With r2SCAN, against HSE06's band edges, we obtain for the point defect H_i in rhombohedral NiGa32As32 [No. 160] a defect's donor level, below the conduction-band bottom of 0.79 eV, a defect's acceptor level, above the valence-band top of 0.93 eV, a defect's deepest level, from the nearer band edge of 0.21 eV and a formation energy of interstitial H⁺ at the valence-band top of 1.15 eV.

Calculations on the point defect Cu_i in monoclinic MgHg2Te3 [No. 9] with a hydrogen-like model (on r2SCAN+rVV10's band mass) (remark: a hydrogen-like estimate) yield a defect's donor level, below the conduction-band bottom of 0.01 eV and a defect's deepest level, from the nearer band edge of 0.01 eV.